Formula & Functional & Maximum principal index of refraction at λ = 633 nm \\
\hline
orthorhombic BaTiO3 & r²SCAN with the gap of HSE06, with independent particles & 2.30 \\